Simulation summary

Within r²SCAN with HSE06 band edges, Zr_Tm in orthorhombic Tm3B5O12 (Pmna) (site 4e at 0.13 0 0) is found to have an E_ZPL (hole capture, initial charge 0) of 4.91 eV, a relaxation energy for hole capture in charge state 0 of 0.95 eV, an avg. phonon energy (h⁺ capture at q = 0) of 96 meV, a lower-bound estimate of the Huang–Rhys parameter S for hole trapping in charge state 0 of 10.0, a classical activation barrier to radiationless hole capture at a centre of charge 0 of 4.12 eV and an emission peak energy for radiative hole capture in charge state 0 of 3.96 eV.
Al_Zr in orthorhombic Pb3ZrTi2O9 (Pmm2) was studied in r²SCAN with HSE06 band edges (remark: further charges may be stable), where its ZPL energy for electron capture by the 0 charge state equals 2.93 eV, its relaxation energy for electron capture in charge state 0 equals 1.10 eV, its mean phonon energy E_ph for capture of an electron by the 0 charge state equals 38 meV, its lower bound on the Huang–Rhys factor S for electron capture in charge state 0 equals 29.0, its classical electron capture barrier for charge state 0 equals 0.76 eV and its luminescence band maximum for radiative capture of an electron by the defect with charge 0 equals 1.83 eV.
Within r²SCAN with HSE06 band edges, Rb vacancy in RbIn5S8 (C2/m) (remark: further charges may be stable) is found to have a ZPL energy for electron capture by the 0 charge state of 1.85 eV, a relaxation energy for electron capture in charge state 0 of 0.87 eV, a mean phonon energy E_ph for capture of an electron by the 0 charge state of 23 meV, a lower bound on the Huang–Rhys factor S for electron capture in charge state 0 of 37.2, a classical electron capture barrier for charge state 0 of 0.28 eV and a luminescence band maximum for radiative capture of an electron by the defect with charge 0 of 0.98 eV.
Se vacancy in Ag2Al2TeSe3 (C2) (site 4c at 0.25 0.27 0.71) was studied in r²SCAN+rVV10 with HSE06 band edges, where its E_ZPL (hole capture, initial charge -1) equals 1.80 eV, its relaxation energy for hole capture in charge state -1 equals 0.24 eV, its avg. phonon energy (h⁺ capture at q = -1) equals 23 meV, its lower-bound estimate of the Huang–Rhys parameter S for hole trapping in charge state -1 equals 10.5, its classical activation barrier to radiationless hole capture at a centre of charge -1 equals 2.49 eV and its emission peak energy for radiative hole capture in charge state -1 equals 1.56 eV.
La_Zr in polar orthorhombic zirconia was studied in r²SCAN with HSE06 band edges, where its ZPL energy for electron capture by the 0 charge state equals 4.62 eV, its relaxation energy for electron capture in charge state 0 equals 1.23 eV, its mean phonon energy E_ph for capture of an electron by the 0 charge state equals 69 meV, its lower bound on the Huang–Rhys factor S for electron capture in charge state 0 equals 17.8, its classical electron capture barrier for charge state 0 equals 2.35 eV and its luminescence band maximum for radiative capture of an electron by the defect with charge 0 equals 3.39 eV.
Cl_O in monoclinic ZnMo2O7 (P21) (site 2a at 0.25 0.79 0.41) was studied in r²SCAN with HSE06 band edges, where its E_ZPL (hole capture, initial charge 0) equals 3.37 eV, its relaxation energy for hole capture in charge state 0 equals 0.88 eV, its avg. phonon energy (h⁺ capture at q = 0) equals 82 meV, its classical activation barrier to radiationless hole capture at a centre of charge 0 equals 1.76 eV, its emission peak energy for radiative hole capture in charge state 0 equals 2.49 eV and its emission bandwidth at 300 K for hole capture by a center of charge 0 equals 0.66 eV.
In_Zn in hexagonal La3ZnAlS7 (P63) was studied in r²SCAN with HSE06 band edges (remark: further charges may be stable), where its E_ZPL (hole capture, initial charge 0) equals 2.23 eV, its relaxation energy for hole capture in charge state 0 equals 0.62 eV, its avg. phonon energy (h⁺ capture at q = 0) equals 27 meV, its lower-bound estimate of the Huang–Rhys parameter S for hole trapping in charge state 0 equals 23.1, its classical activation barrier to radiationless hole capture at a centre of charge 0 equals 1.03 eV and its emission peak energy for radiative hole capture in charge state 0 equals 1.60 eV.
Within r²SCAN with HSE06 band edges, interstitial H in Bi2Pt2O7 (Fd-3m) is found to have an E_ZPL (hole capture, initial charge 0) of 1.59 eV, a relaxation energy for hole capture in charge state 0 of 0.22 eV, an avg. phonon energy (h⁺ capture at q = 0) of 63 meV, a lower-bound estimate of the Huang–Rhys parameter S for hole trapping in charge state 0 of 3.5, a classical activation barrier to radiationless hole capture at a centre of charge 0 of 2.13 eV and an emission peak energy for radiative hole capture in charge state 0 of 1.37 eV.
Within r²SCAN with HSE06 band edges, Sb_Sn in tetragonal MgBeSn2P4 (I-4) (site 2b at 0 0 0.5) is found to have an E_ZPL (hole capture, initial charge 0) of 1.51 eV, a relaxation energy for hole capture in charge state 0 of 0.22 eV, an avg. phonon energy (h⁺ capture at q = 0) of 35 meV, a lower-bound estimate of the Huang–Rhys parameter S for hole trapping in charge state 0 of 6.1, a classical activation barrier to radiationless hole capture at a centre of charge 0 of 1.91 eV and an emission peak energy for radiative hole capture in charge state 0 of 1.29 eV.
Bi vacancy in Bi2TeO6 (Cmce) was studied in r²SCAN with HSE06 band edges (remark: further charges may be stable; By its imaginary polar vibration the perfect crystal would distort at 0 K, and these numbers are for the undistorted form), where its E_ZPL (hole capture, initial charge 0) equals 1.73 eV, its relaxation energy for hole capture in charge state 0 equals 1.19 eV, its avg. phonon energy (h⁺ capture at q = 0) equals 42 meV and its classical activation barrier to radiationless hole capture at a centre of charge 0 equals 0.06 eV.
Li_Zn in orthorhombic ZnInGaO4 (indium gallium zinc oxide) (Cmcm) was studied in r²SCAN with HSE06 band edges (remark: further charges may be stable), where its ZPL energy for electron capture by the 0 charge state equals 1.55 eV, its relaxation energy for electron capture in charge state 0 equals 1.01 eV, its mean phonon energy E_ph for capture of an electron by the 0 charge state equals 49 meV, its lower bound on the Huang–Rhys factor S for electron capture in charge state 0 equals 20.5 and its classical electron capture barrier for charge state 0 equals 0.07 eV.
F on O's site in TiSn3O8 (Immm) (site 8m at 0.24 0 0.19) was studied in HSE06 hybrid DFT (remark: further charges may be stable), where its E_ZPL (hole capture, initial charge 0) equals 3.14 eV, its relaxation energy for hole capture in charge state 0 equals 1.01 eV, its avg. phonon energy (h⁺ capture at q = 0) equals 77 meV, its lower-bound estimate of the Huang–Rhys parameter S for hole trapping in charge state 0 equals 13.0, its classical activation barrier to radiationless hole capture at a centre of charge 0 equals 1.14 eV and its emission peak energy for radiative hole capture in charge state 0 equals 2.14 eV.
Co_Au in orthorhombic Au2(SeO3)2(SeO4) (Cmc21) was studied in r²SCAN+rVV10 with HSE06 band edges, where its ZPL energy for electron capture by the +1 charge state equals 1.94 eV, its relaxation energy for electron capture in charge state +1 equals 0.42 eV, its mean phonon energy E_ph for capture of an electron by the +1 charge state equals 64 meV and its luminescence band maximum for radiative capture of an electron by the defect with charge +1 equals 1.51 eV.
Ga_S in monoclinic gallium(III) sulfide (Cc) (site 4a at 0.2 0.09 0.63) was studied in r²SCAN with HSE06 band edges (remark: further charges may be stable), where its E_ZPL (hole capture, initial charge 0) equals 1.65 eV, its relaxation energy for hole capture in charge state 0 equals 0.52 eV, its avg. phonon energy (h⁺ capture at q = 0) equals 23 meV, its lower-bound estimate of the Huang–Rhys parameter S for hole trapping in charge state 0 equals 22.5, its classical activation barrier to radiationless hole capture at a centre of charge 0 equals 0.60 eV and its emission peak energy for radiative hole capture in charge state 0 equals 1.13 eV.
Within r²SCAN with HSE06 band edges, V_O in tetragonal Cu2HgO4 (I41/a) (remark: further charges may be stable) is found to have a ZPL energy for electron capture by the +2 charge state of 1.10 eV, a relaxation energy for electron capture in charge state +2 of 0.11 eV, a luminescence band maximum for radiative capture of an electron by the defect with charge +2 of 0.99 eV and a free-to-bound emission linewidth at 300 K (electron capture in charge state +2) of 0.18 eV.
N_Al in monoclinic InAl7N8 (Cm) (site 4b at 0.34 0.25 0.18) was studied in r²SCAN with HSE06 band edges (remark: further charges may be stable), where its E_ZPL (hole capture, initial charge -1) equals 2.61 eV, its relaxation energy for hole capture in charge state -1 equals 0.89 eV, its avg. phonon energy (h⁺ capture at q = -1) equals 68 meV, its lower-bound estimate of the Huang–Rhys parameter S for hole trapping in charge state -1 equals 13.1, its classical activation barrier to radiationless hole capture at a centre of charge -1 equals 0.83 eV and its emission peak energy for radiative hole capture in charge state -1 equals 1.72 eV.